SrCa3Ag6Ga2 in R3m, rhombohedral
functional: hybrid DFT (HSE06)
cell volume V (hexagonal axes, 36 atoms): 818.2 Å³